Mo6PtGe (Pm-3) by DFT-r2SCAN => ε2^inter(3 eV) 25, ε2^inter(5 eV) 11
BaSrSn (Pnma, #62) by DFT-r2SCAN => energy spacing of the two uppermost valence bands 0.29 eV
La₆MgRu₂ (C2/m, #12) by DFT-r2SCAN (remark: metallic, and in good metals electrons carry most of the heat) => B/G ratio 2.07, longitudinal elastic wave velocity (vl) 2.97 km s⁻¹, transverse speed of sound 1.61 km s⁻¹, average elastic wave velocity vm 1.80 km s⁻¹, θ_Debye 173 K, minimum lattice thermal conductivity κ_min 0.36 W/(m·K)
La2Co3RuAs4 (P-4m2) by r2SCAN with spin–orbit coupling => La orbital moment for magnetization along the c axis -0.001 μ_B
SmAuO3 (Pm-3m), on the lattice of SmCuO3 by DFT-PBEsol => mean distance to the closest neighbouring atom 2.041 angstrom, Au-site bond length averaged over the 6 nearest neighbours 1.884 angstrom
AuVI₆ (C2/m, #12) by DFT-HSE06 => maximum absolute local magnetic moment on V (atomic-sphere integration) 1.98 μ_B
CaIr₂Al₂ (P4/mbm, #127) by DFT-r2SCAN => width of the photon-energy range with hyperbolic dispersion 0.00 eV, avg. Im ε_inter for λ from 800 to 2500 nm 21
Ba₂Pt₄In₃Sn (P4̄m2, #115) by DFT-r2SCAN => real dielectric function ε1(633 nm) -9.8, Im(ε) at 633 nm 15